Computed values

| crystal | space group | functional | magnetic moment [μB per formula unit] |
|---|---|---|---|
| hexagonal Fe3Ge | - | r2SCAN meta-GGA | 7.63 |
| BaAg2O2 | I41/amd, No. 141 | r2SCAN meta-GGA | 0.00 |